- Sc3MoO6 in R-3: r2SCAN+U rms displacement along one axis at 298 K (Sc) 0.063 Å, rms displacement along one axis at 298 K (Mo) 0.057 Å, rms displacement along one axis at 298 K (O) 0.073 Å
- CuAl in Pnma: r2SCAN rms displacement along one axis at 298 K (Cu) 0.088 Å, rms displacement along one axis at 298 K (Al) 0.087 Å
- Er3BeCrS7 in P63: r2SCAN rms displacement along one axis at 298 K (Er) 0.088 Å, rms displacement along one axis at 298 K (Be) 0.094 Å, rms displacement along one axis at 298 K (Cr) 0.075 Å, rms displacement along one axis at 298 K (S) 0.085 Å
- CdI2-type HfS2: r2SCAN+rVV10 rms displacement along one axis at 298 K (Hf) 0.093 Å, rms displacement along one axis at 298 K (S) 0.090 Å
- olivine-type LiNiAsO4: r2SCAN+U rms displacement along one axis at 298 K (Li) 0.135 Å, rms displacement along one axis at 298 K (Ni) 0.070 Å, rms displacement along one axis at 298 K (As) 0.064 Å, rms displacement along one axis at 298 K (O) 0.083 Å
- LiPdGaF6 in P-31c: r2SCAN rms displacement along one axis at 298 K (Li) 0.119 Å, rms displacement along one axis at 298 K (Pd) 0.075 Å, rms displacement along one axis at 298 K (Ga) 0.077 Å, rms displacement along one axis at 298 K (F) 0.102 Å
- BaMnAsF in P4/nmm: r2SCAN rms displacement along one axis at 298 K (Ba) 0.094 Å, rms displacement along one axis at 298 K (Mn) 0.094 Å, rms displacement along one axis at 298 K (As) 0.090 Å, rms displacement along one axis at 298 K (F) 0.109 Å
- Na6MnS4 in P63mc: r2SCAN rms displacement along one axis at 298 K (Na) 0.151 Å, rms displacement along one axis at 298 K (Mn) 0.110 Å, rms displacement along one axis at 298 K (S) 0.123 Å
- Ce(HCO2)3 in R3m: r2SCAN+U rms displacement along one axis at 298 K (Ce) 0.077 Å, rms displacement along one axis at 298 K (H) 0.216 Å, rms displacement along one axis at 298 K (C) 0.113 Å, rms displacement along one axis at 298 K (O) 0.121 Å
- D022 NbAl3: r2SCAN rms displacement along one axis at 298 K (Nb) 0.051 Å, rms displacement along one axis at 298 K (Al) 0.072 Å
- TmNbO4 in C2/c: r2SCAN rms displacement along one axis at 298 K (Tm) 0.064 Å, rms displacement along one axis at 298 K (Nb) 0.061 Å, rms displacement along one axis at 298 K (O) 0.080 Å
- Ba4Sn3O10 in I4/mmm: r2SCAN rms displacement along one axis at 298 K (Ba) 0.076 Å, rms displacement along one axis at 298 K (Sn) 0.053 Å, rms displacement along one axis at 298 K (O) 0.091 Å
- Mg4P6N12Se in I-43m: r2SCAN rms displacement along one axis at 298 K (Mg) 0.078 Å, rms displacement along one axis at 298 K (P) 0.054 Å, rms displacement along one axis at 298 K (N) 0.069 Å, rms displacement along one axis at 298 K (Se) 0.083 Å
- PdBr2 in C2/c: r2SCAN+rVV10 rms displacement along one axis at 298 K (Pd) 0.146 Å, rms displacement along one axis at 298 K (Br) 0.163 Å
- BaSnO2 in P21/c: r2SCAN rms displacement along one axis at 298 K (Ba) 0.109 Å, rms displacement along one axis at 298 K (Sn) 0.099 Å, rms displacement along one axis at 298 K (O) 0.129 Å
- SrMg2Pd in Cmcm: r2SCAN rms displacement along one axis at 298 K (Sr) 0.118 Å, rms displacement along one axis at 298 K (Mg) 0.120 Å, rms displacement along one axis at 298 K (Pd) 0.115 Å
- zircon-type SmAsO4: r2SCAN rms displacement along one axis at 298 K (Sm) 0.067 Å, rms displacement along one axis at 298 K (As) 0.065 Å, rms displacement along one axis at 298 K (O) 0.094 Å
- Ca4Hf4O11 in Pm: r2SCAN rms displacement along one axis at 298 K (Ca) 0.089 Å, rms displacement along one axis at 298 K (Hf) 0.059 Å, rms displacement along one axis at 298 K (O) 0.088 Å
- Nd2O3 in Ia-3: r2SCAN rms displacement along one axis at 298 K (Nd) 0.067 Å, rms displacement along one axis at 298 K (O) 0.081 Å